DFT results

r²SCAN+rVV10 run on KSc2ZrO2N2 (space group No. 166) finished: unit cell volume (hexagonal axes) = 301.4 Å³, number of atoms in the cell = 24
vdW-DF-cx run on SnGe4Te4S (space group R3m) finished: unit cell volume (hexagonal axes) = 783.0 Å³, number of atoms in the cell = 30